DFT results

With HSE06, we obtain for a Si_{Al} center in ordered Ga₀.₈₇₅Al₀.₁₂₅As in F-43m, #216 (remark: further charges may be stable) a transition level above valence band (+1/0) of 1.46 eV and a transition level below conduction band (+1/0) of 0.00 eV. With r²SCAN+rVV10 shifted to the HSE06 gap, we obtain for C10H8ClN in Pca21 a refractive index at 589 nm (along a) of 1.88, a refractive index at 589 nm (along b) of 1.92 and a refractive index at 589 nm (along c) of 2.03. With HSE06, we obtain for the Ga_{Hf}–Sr_{Hf} pair in ordered Hf₀.₅Zr₀.₅O₂ in Pc, #7 (an ordered alloy) a net spin moment (charge -3) of 0 μB. Calculations on a self-trapped hole in B6O in R-3m with r2SCAN (remark: no self-trapped carrier was found) yield a trapping energy of 0.00 eV. With r2SCAN, we obtain for Zr₃GeO in Cmcm, #63 an elastic constant (C11) of 238 GPa, an elastic constant (C12) of 125 GPa, an elastic constant (C13) of 116 GPa, an elastic constant (C22) of 208 GPa, an elastic constant (C23) of 103 GPa and an elastic constant (C33) of 312 GPa. With r²SCAN-L, we obtain for CaNbIr₂Zn in F222, #22 a calculated band gap of 0.0 eV. Calculations on CuGaZrS3 in Cmcm with r2SCAN yield an electrons per atom (filled shells, Cu 3d) of 9.6, a band centre from the valence band top (filled shells, Cu 3d) of -2.69 eV, an electrons per atom (filled shells, Ga 4s) of 1.9, a band centre from the valence band top (filled shells, Ga 4s) of -3.99 eV, an electrons per atom (filled shells, Ga 4p) of 1.0 and an electrons per atom (filled shells, Zr 4d) of 2.7. Calculations on a V_{O} center in Bi₂₅GaO₃₉ in P1, #1 (site 1a at 0.97 0.59 0.1, in the growth that favours it most) with r²SCAN with HSE06 band edges (remark: further charges may be stable) yield a formation energy with Fermi level at valence band top (charge +2) of -3.18 eV, a formation energy with Fermi level at valence band top (charge +1) of -0.24 eV and a formation energy with Fermi level at valence band top (charge 0) of 2.06 eV. Calculations on Sr₃GaPO₃ in P6₃/mmc, #194 with mTASK (remark: doubtful) yield a hole mass (harmonic mean over directions) of 1.083 m_e. Calculations on Na₇BiO₆ in R3, #146 with MACE-MPA-0 (machine-learned potential) yield a formation energy of -1.4 eV per atom. Calculations on BaRhAl2 in R-3m with PBEsol yield a lowest optical phonon at the zone centre (negative if imaginary) of 70.07 cm⁻¹, a resistivity from phonons at 300 K (in the basal plane) of 23.37 μΩ cm, a resistivity from phonons at 300 K (along c) of 130.9 μΩ cm, an electron-phonon coupling constant λ of 0.726 and an electrons' mean free path at 300 K of 3.904 nm. Calculations on Rb₂PaUSe₆ in Fm-3m, #225 with r²SCAN+rVV10 yield a nearest neighbours (U–Se) of 2.72 Å, a nearest neighbours (Pa–Se) of 2.73 Å and a nearest neighbours (Rb–Se) of 3.85 Å. Calculations on Ba6Pd2Cu in C2/m with r²SCAN+rVV10 yield an elastic constant (C46) of 1.4 GPa. Calculations on La₈C₃NCl₄ in R-3m, #166 with r2SCAN yield an interband ε2 (0.5 eV) of 15, an interband ε2 (0.75 eV) of 12, an interband ε2 (1 eV) of 7.5, an interband ε2 (1.25 eV) of 8.9, an interband ε2 (1.5 eV) of 9.2 and an interband ε2 (2 eV) of 4.0. Calculations on Sr₃Mn₂Cu₂As₄ in P-3m1, #164 with r2SCAN yield a largest spin moment within a sphere of 4.06 μB. With r²SCAN+rVV10, we obtain for trigonal SiO₂(10-10) with an orthorhombic PdF₄(100) overlayer, lattice match 2 a shortest distance across of 1.57 Å. Calculations on Mn2GeSe4 in Pnma with r²SCAN shifted to the HSE06 gap yield a calculated onset above band gap of 0.49 eV, an onset of direct absorption at 10 per μm of 2.53 eV, a direct absorption at 589 nm of 2.7 per μm and an efficiency of an ideal solar cell 0.5 μm thick by direct absorption of 18.4 %. With r²SCAN + SOC, we obtain for ErPdP in Pnma, #62 (remark: The undoped crystal's own electrons and holes change the coefficient by 10 μV/K or more up to 10¹⁹ per cm³ at 300 K, up to 10²⁰ at 600 K and up to 10²⁰ at 900 K, and the second set's often at heavier doping and lower temperature too. Those values, of which some even have their sign reversed, hang on the overlap, and on giving electrons and holes the same relaxation time. r2SCAN can close a real gap. In the DFT code and without spin-orbit coupling, HSE06 gives these bands no gap) a undoped Seebeck coefficient (300 K) of -16 μV/K, a undoped Seebeck coefficient (600 K) of -27 μV/K and a undoped Seebeck coefficient (900 K) of -34 μV/K. With HSE06 + SOC, we obtain for free carriers (electrons) in selenium monosulfide in P1, #1 a highest power factor over relaxation time (300 K) of 13 ×10¹⁰ W/(m K² s), a highest power factor over relaxation time (600 K) of 39 ×10¹⁰ W/(m K² s) and a highest power factor over relaxation time (900 K) of 61 ×10¹⁰ W/(m K² s). Calculations on the (11-23) surface of V2Mo3 in R-3m with r2SCAN yield a surface energy of 3.4 J/m². Calculations on cubic C(111) deposited on rhombohedral Y₆WO₁₂(10-11) with r²SCAN+rVV10 with HSE06 band edges yield a valence offset (film less substrate) of 1.85 eV and a conduction offset (film less substrate) of 2.74 eV. With r²SCAN+rVV10, we obtain for LiIBr₅ in P-1, #2 an energy above hull of 60 meV/atom, a cohesive energy of 1.96 eV/atom, a density of 3.91 g/cm³ and a formation energy with spin-orbit coupling of -0.460 eV/atom. With r2SCAN, we obtain for Pd₆BP in R-3, #148 a shear modulus of 32.8 GPa, a Young's modulus of 92.1 GPa, a Poisson ratio of 0.40, a density of 9.80 g/cm³, a hydrostatic bulk modulus of 160 GPa and a universal anisotropy index of 2.2. With r2SCAN, we obtain for TaW₂MnB₄ in Pmm2, #25 a states at the Fermi level of 0.29 per eV per atom. With r2SCAN, we obtain for Ce₂OS₂ in Pnma, #62 a distance to the next valence band of its spin of 0.00 eV and a distance to the valence top of the other spin of 1.96 eV. Calculations on V₁₁Ge₈ in Pnma, #62 with r2SCAN yield a formation energy of -0.4 eV per atom. Calculations on WMo3Te2Se6 in P-6m2 with r²SCAN+rVV10 yield an energy above hull of 24 meV/atom, a cohesive energy of 4.55 eV/atom, a density of 7.62 g/cm³ and a formation energy with spin-orbit coupling of -0.574 eV/atom. Calculations on BaPtGe₂ in R-3m, #166 with rSCAN yield a density of states within about 0.2 eV of the Fermi level of 0.352 states/eV per atom and a mean Fermi velocity of 6.281 10⁵ m/s. Calculations on ordered Ag₄ZrSe₃.₈₇₅S₀.₁₂₅ in Cm, #8 with HSEsol yield a magnetic moment of 0.0 μB per atom. Calculations on CuIr₃ in Cmmm, #65 (+1.2% uniaxial strain along [100]) with r2SCAN yield a lowest optical phonon at the zone centre (negative if imaginary) of 33.13 cm⁻¹. With r2SCAN, we obtain for Sc₆Zn₅Ga in Cmmm, #65 (remark: metallic, and in good metals electrons carry most of the heat) a bulk over shear modulus of 1.63, a longitudinal sound speed of 5.51 km/s, a transverse sound speed of 3.20 km/s, a mean sound speed of 3.55 km/s, a Debye temperature of 399 K and a minimum lattice thermal conductivity of 0.95 W/(m K). With HSE06, we obtain for AlVCl₆ in C2/c, #15 a calculated band gap of 2.9 eV.